Computed values

InB$_4$O$_7$ (Pmn2$_1$, No. 31) | r²SCAN and HSE06 | ε(0): 15.5
HfCaGeO$_5$ (C2/c, No. 15), ε$_{biax}$ = +1% in the (001) plane | r2SCAN meta-GGA | ε(0): 19.0
rhombohedral lanthanum aluminium oxide, sheared by +2.25% between the [1-100] and [11-20] axes | r2SCAN meta-GGA | ε(0): 26.4; vs observed: unstrained LaAlO3 (R-3c): static permittivity 23.4 (single crystal, microwave)
NbSiO$_4$ (I4$_1$/amd, No. 141) | r²SCAN and HSE06 | ε(0): 10.2
In$_2$Mg$_2$S$_5$ (P-3m1, No. 164) | r²SCAN and r²SCAN+rVV10 | ε(0): 11.1
ordered ZrSe$_{1.5}$S$_{1.5}$ (Pm, No. 6) | r²SCAN and r²SCAN+rVV10 | ε(0): 10.9
Pt$_3$PdTi$_4$Ge$_4$ (P-43m, No. 215) | r2SCAN meta-GGA (remark: doubtful) | ε(0): 23.0
ordered Mg$_{0.75}$Hg$_{0.25}$S (P-43m, No. 215), ε$_{biax}$ = +3% in the (110) plane, all other strains zero | r2SCAN meta-GGA | ε(0): 9.5
MgCa$_2$AsP (Cmc2$_1$, No. 36) | r2SCAN meta-GGA | ε(0): 14.5
ordered Ga$_{0.25}$Al$_{0.75}$Sb (P-43m, No. 215) | HSEsol | ε(0): 12.1
Cs$_2$TeI$_4$ (I4/mmm, No. 139) | DFT (PBEsol) | ε(0): 7.2
TiZr$_2$O$_6$ (P4$_2$/mnm, No. 136) | r2SCAN meta-GGA | ε(0): 78.3
Ag5CuF8 (I-4) | r²SCAN and HSE06 | ε(0): 15.9
AgPO$_4$ (C2/c, No. 15) | r2SCAN meta-GGA | ε(0): 7.9
Cr$_2$MnNiO$_6$ (R3, No. 146) | r²SCAN+U and HSE06 | ε(0): 11.5
Ag$_6$CaF$_8$ (R-3, No. 148) | r2SCAN meta-GGA | ε(0): 15.3
SrLiNaSiO$_4$ (I-4, No. 82), ε$_{biax}$ = -3% in the (001) plane | DFT (PBEsol) | ε(0): 9.5
FeLaF$_6$ (Fm-3m, No. 225) | r²SCAN+U and HSE06 (remark: has imaginary modes) | ε(0): 7.2
InCdAgS$_3$ (Cm, No. 8) | r²SCAN and r²SCAN+rVV10 | ε(0): 9.6
zirconium trisulphide (Cmcm, No. 63) | r²SCAN and r²SCAN+rVV10 | ε(0): 9.9
NaBa2AgBr6 (R3) | r2SCAN meta-GGA | ε(0): 7.2
B3 aluminium arsenide, uniaxial strain ∥ [110]: -3% | r2SCAN meta-GGA | ε(0): 10.1; vs observed: unstrained AlAs (zincblende, F-43m): static permittivity 10.1 (298 K)
ZrBiSbO$_6$ (P-31c, No. 163) | r2SCAN meta-GGA | ε(0): 40.7
Y$_5$Gd$_3$O$_{12}$ (P1, No. 1) | r²SCAN and HSE06 | ε(0): 13.1